ZnIn2SnN4 [I-4]
functional: MS0
unit-cell volume (16 atoms): 234.7 Å³

Al2 Li1 Mg1 Pt2 [P-3m1, no. 164]
functional: r2SCAN
unit-cell volume: 87.06 Å³
number of formula units Z: 1

Co1 Ni1 Rh1 Ti1 [Pmmm, no. 47]
functional: PBEsol
unit-cell volume: 48.43 Å³
number of formula units Z: 1

Cd1 Cs1 Se3 Tb1 [Cmcm, no. 63]
functional: PBE
unit-cell volume: 792.5 Å³
number of formula units Z: 4
volume per atom: 33.02 Å³